DFT results

When monoclinic Ag7Cu2 [C2/m] is calculated with PET-OMat-S (machine-learned potential), the unit-cell volume is 296.7 Å³ and the number of formula units Z is 2.

We ran rVV10 on triclinic C12H36Cl12O6S6Tc3 [P-1] and found that its unit-cell volume is 993.8 Å³ and its number of formula units Z is 1.

We ran HSE06 on triclinic K2SSb2SeTe2 [P1] and found that its unit-cell volume is 299.2 Å³ and its number of formula units Z is 1.

When molybdite (molybdenum trioxide) is calculated with LDA, the unit-cell volume (16 atoms) is 190.0 Å³.

We ran PBEsol on Ti8V3CrIr4 [Pm-3m] and found that its unit-cell volume (Z = 1) is 228.3 Å³ and its volume per atom is 14.27 Å³.

When orthorhombic hafnium carbide (HfC) [Immm] is calculated with PBE, the unit-cell volume is 49.92 Å³, the number of atoms in the cell is 4 and the volume per atom is 12.48 Å³.

When trigonal AuBiMg [P3m1] is calculated with PBEsol, the unit-cell volume is 69.62 Å³ and the number of formula units Z is 1.

We ran r2SCAN on WSi2 [P4/mmm] and found that its unit-cell volume is 47.49 Å³, its number of formula units Z is 1 and its volume per atom is 15.83 Å³.

We ran r2SCAN+U on rhombohedral bismuth ferrite (BiFeO3) [R-3] and found that its unit-cell volume (hexagonal axes) is 468.0 Å³ and its number of atoms in the cell is 30.

When monoclinic Co5W [Pm] is calculated with r2SCAN, the unit-cell volume (6 atoms) is 69.20 Å³.

When trigonal NiS6Ti3 [P-31c] is calculated with r2SCAN, the unit-cell volume is 343.0 Å³ and the number of formula units Z is 2.

We ran PBE on monoclinic ordered Sc0.5In0.5N [Cm] and found that its unit-cell volume (16 atoms) is 244.4 Å³.

We ran PBEsol on trigonal Al6As3NP2 [P3m1] and found that its unit-cell volume (12 atoms) is 237.8 Å³.

We ran r2SCAN on Cd5S4Se [Imm2] and found that its unit-cell volume is 522.1 Å³ and its number of formula units Z is 2.

We ran r2SCAN on tetragonal La4Ru [I41/amd] and found that its unit-cell volume (20 atoms) is 692.6 Å³.

We ran r2SCAN+rVV10 on orthorhombic Co2Se4Si [Pban] and found that its unit-cell volume is 336.6 Å³, its number of atoms in the cell is 14 and its volume per atom is 24.04 Å³.